Computed values

compound  symmetry  functional  result
Pr₄O₄(AsO₄)Br  #84  r2SCAN  field gradient Vzz (As) 3.48 ×10²¹ V/m²; field gradient's asymmetry (As) 0.72; quadrupole coupling size (As) 26.2 MHz; highest NQR line (As) 14.2 MHz; field gradient Vzz (Br) -9.38 ×10²¹ V/m²; field gradient's asymmetry (Br) 0.15
Sc₂NbRh₅  #55  r2SCAN  field gradient Vzz (Sc) 0.52 ×10²¹ V/m²; field gradient's asymmetry (Sc) 0.06; quadrupole coupling size (Sc) 2.75 MHz; highest NQR line (Sc) 0.590 MHz; field gradient Vzz (Nb) -3.45 ×10²¹ V/m²; field gradient's asymmetry (Nb) 0.86
Sr₂CaTaO₆  #12  r2SCAN  field gradient Vzz (Sr) -4.59 ×10²¹ V/m²; field gradient's asymmetry (Sr) 0.46; quadrupole coupling size (Sr) 33.8 MHz; highest NQR line (Sr) 5.54 MHz; field gradient Vzz (Ca) -1.37 ×10²¹ V/m²; field gradient's asymmetry (Ca) 0.46
NbIr8  I4/mmm  r2SCAN  field gradient Vzz (Nb) -0.81 ×10²¹ V/m²; field gradient's asymmetry (Nb) 0.00; quadrupole coupling size (Nb) 6.25 MHz; highest NQR line (Nb) 1.04 MHz
CaYPt₂P₂  #164  r2SCAN  field gradient Vzz (P) -3.74 ×10²¹ V/m²; field gradient's asymmetry (P) 0.00
CaZnOS  Pca21  r2SCAN  field gradient Vzz (Ca) -2.37 ×10²¹ V/m²; field gradient's asymmetry (Ca) 0.80; quadrupole coupling size (Ca) 2.34 MHz; highest NQR line (Ca) 0.467 MHz; field gradient Vzz (Zn) 5.59 ×10²¹ V/m²; field gradient's asymmetry (Zn) 0.29
V3Ru4Ge  Pmmm  r2SCAN  field gradient Vzz (Ge) 4.86 ×10²¹ V/m²; field gradient's asymmetry (Ge) 0.06; quadrupole coupling size (Ge) 23.0 MHz; highest NQR line (Ge) 3.83 MHz
ZnSc5Se4  I4/m  r2SCAN  field gradient Vzz (Zn) -0.27 ×10²¹ V/m²; field gradient's asymmetry (Zn) 0.00; quadrupole coupling size (Zn) 0.796 MHz; highest NQR line (Zn) 0.239 MHz; field gradient Vzz (Se) 1.99 ×10²¹ V/m²; field gradient's asymmetry (Se) 0.90
Li₂BaHfS₄  #121  r2SCAN  field gradient Vzz (S) -0.99 ×10²¹ V/m²; field gradient's asymmetry (S) 0.42; quadrupole coupling size (S) 1.66 MHz; highest NQR line (S) 0.854 MHz
BaAg₃S₃  #176  r2SCAN+rVV10  field gradient Vzz (S) -6.34 ×10²¹ V/m²; field gradient's asymmetry (S) 0.61; quadrupole coupling size (S) 10.6 MHz; highest NQR line (S) 5.63 MHz
Y₃IrPtAl₂Sn₂  #38  r2SCAN  field gradient Vzz (Al) -2.95 ×10²¹ V/m²; field gradient's asymmetry (Al) 0.40; quadrupole coupling size (Al) 10.4 MHz; highest NQR line (Al) 3.04 MHz; field gradient Vzz (Sn) -15.7 ×10²¹ V/m²; field gradient's asymmetry (Sn) 0.28
SrY₂IrO₆  #14  r2SCAN  field gradient Vzz (Y) -10.7 ×10²¹ V/m²; field gradient's asymmetry (Y) 0.69; field gradient Vzz (Sr) -13.8 ×10²¹ V/m²; field gradient's asymmetry (Sr) 0.55; quadrupole coupling size (Sr) 102 MHz; highest NQR line (Sr) 16.5 MHz
Y₃NiPt₂  #11  r2SCAN  field gradient Vzz (Ni) -2.86 ×10²¹ V/m²; field gradient's asymmetry (Ni) 0.73; quadrupole coupling size (Ni) 11.2 MHz; highest NQR line (Ni) 6.09 MHz
K₂ReOCl₅  #62  r2SCAN+rVV10  field gradient Vzz (K) 0.63 ×10²¹ V/m²; field gradient's asymmetry (K) 0.65; quadrupole coupling size (K) 0.922 MHz; highest NQR line (K) 0.492 MHz; field gradient Vzz (Re) 31.2 ×10²¹ V/m²; field gradient's asymmetry (Re) 0.01
Ti₆Co₂N  #14  r2SCAN  field gradient Vzz (Co) 2.79 ×10²¹ V/m²; field gradient's asymmetry (Co) 0.45; quadrupole coupling size (Co) 28.4 MHz; highest NQR line (Co) 5.95 MHz; field gradient Vzz (N) -0.53 ×10²¹ V/m²; field gradient's asymmetry (N) 0.46
La₂AlSe  #63  r2SCAN+rVV10  field gradient Vzz (Al) -0.92 ×10²¹ V/m²; field gradient's asymmetry (Al) 0.57; quadrupole coupling size (Al) 3.25 MHz; highest NQR line (Al) 0.923 MHz; field gradient Vzz (Se) -4.07 ×10²¹ V/m²; field gradient's asymmetry (Se) 0.22
La₃Ir₇Zn₂  #166  r2SCAN  field gradient Vzz (Zn) -8.46 ×10²¹ V/m²; field gradient's asymmetry (Zn) 0.00; quadrupole coupling size (Zn) 25.0 MHz; highest NQR line (Zn) 7.49 MHz
MgV₃O₇  #62  r2SCAN+U  field gradient Vzz (Mg) 1.89 ×10²¹ V/m²; field gradient's asymmetry (Mg) 0.24; quadrupole coupling size (Mg) 9.11 MHz; highest NQR line (Mg) 2.70 MHz
Ni₉IrZn₂  #123  r2SCAN  field gradient Vzz (Zn) 0.37 ×10²¹ V/m²; field gradient's asymmetry (Zn) 0.00; quadrupole coupling size (Zn) 1.10 MHz; highest NQR line (Zn) 0.329 MHz
SmMgPt  #189  r2SCAN  field gradient Vzz (Mg) 0.75 ×10²¹ V/m²; field gradient's asymmetry (Mg) 0.57; quadrupole coupling size (Mg) 3.61 MHz; highest NQR line (Mg) 1.02 MHz
HfAu₄Al₂  #166  r2SCAN  field gradient Vzz (Hf) -8.66 ×10²¹ V/m²; field gradient's asymmetry (Hf) 0.00; quadrupole coupling size (Hf) 706 MHz; highest NQR line (Hf) 151 MHz; field gradient Vzz (Al) 1.04 ×10²¹ V/m²; field gradient's asymmetry (Al) 0.00
TbAsO₄  #141  r2SCAN  field gradient Vzz (As) -3.66 ×10²¹ V/m²; field gradient's asymmetry (As) 0.00; quadrupole coupling size (As) 27.5 MHz; highest NQR line (As) 13.8 MHz; field gradient Vzz (O) 12.7 ×10²¹ V/m²; field gradient's asymmetry (O) 0.09
Ti₅ZnGa₃  #193  r2SCAN  field gradient Vzz (Zn) -1.47 ×10²¹ V/m²; field gradient's asymmetry (Zn) 0.00; quadrupole coupling size (Zn) 4.32 MHz; highest NQR line (Zn) 1.30 MHz; field gradient Vzz (Ga) -5.30 ×10²¹ V/m²; field gradient's asymmetry (Ga) 0.16
Mg2WPt9  P4/mmm  r2SCAN  field gradient Vzz (Mg) 0.13 ×10²¹ V/m²; field gradient's asymmetry (Mg) 0.00; quadrupole coupling size (Mg) 0.623 MHz; highest NQR line (Mg) 0.187 MHz; field gradient Vzz (W) 1.67 ×10²¹ V/m²; field gradient's asymmetry (W) 0.00